First-principles data

With r2SCAN meta-GGA, we obtain for CaBi2O6 in P-31m a Ca-site V$_{zz}$ of -0.03 ×10²¹ V/m², a Ca-site field-gradient asymmetry parameter of 0.00, an unsigned quadrupole coupling constant (QCC) of Ca of 0.030 MHz, a position of the highest-frequency peak in the calcium NQR spectrum of 0.006 MHz, a Bi-site V$_{zz}$ of 14.1 ×10²¹ V/m² and a Bi-site field-gradient asymmetry parameter of 0.00. With r2SCAN meta-GGA, we obtain for Co$_{5}$Ir$_{4}$ in I4/mmm an Ir magnetic moment of 0.49 Bohr magnetons. Calculations on ScAuSi in P6$_{3}$mc with r2SCAN meta-GGA yield a Sc-site V$_{zz}$ of 0.02 ×10²¹ V/m², a Si-site V$_{zz}$ of 2.45 ×10²¹ V/m² and a Si-site field-gradient asymmetry parameter of 0.00. Calculations on Ag$_{2}$Hf(BO$_{3}$)$_{2}$ in C2/m with r2SCAN meta-GGA yield a cell volume per atom of 11.7 Å³ per atom.